Electrons in BaAu2GeSeS3 in P1 was studied in r²SCAN with spin–orbit coupling (remark: The undoped crystal's own electrons and holes change the coefficient by 10 μV/K or more up to 10¹⁸ per cm³ at 900 K, and the second set's often at heavier doping and lower temperature too. Those values hang on the gap, and on giving electrons and holes the same relaxation time. r2SCAN usually makes a gap too narrow. HSE06 gives these bands a gap of 1.44 eV), where its (PF/τ)_max (300 K) equals 4.6 ×10¹⁰ W/(m K² s), its (PF/τ)_max (600 K) equals 14 ×10¹⁰ W/(m K² s) and its (PF/τ)_max (900 K) equals 25 ×10¹⁰ W/(m K² s).
Within r²SCAN with spin–orbit coupling, electrons in the conduction band of Sr3P4 in Fdd2, orthorhombic (remark: The undoped crystal's own electrons and holes change the coefficient by 10 μV/K or more up to 10¹⁸ per cm³ at 900 K, and the second set's often at heavier doping and lower temperature too. Those values hang on the gap, and on giving electrons and holes the same relaxation time. r2SCAN usually makes a gap too narrow. HSE06 gives these bands a gap of 1.49 eV) is found to have a maximum S²σ/τ at room temperature for abs(S) ≥ 100 μV/K of 11 ×10¹⁰ W/(m K² s).